Simulation summary

| Crystal | Symmetry | Theory | Result |
|---|---|---|---|
| Al3Ag2Sr | P6/mmm | r²SCAN | unit cell volume (6 atoms) 121.0 Å³; volume per atom 20.17 Å³ |
| SnAl4Se7 | Pmn21 | r2SCAN+rVV10 | cell volume 638.6 Å³; number of atoms in the cell 24 |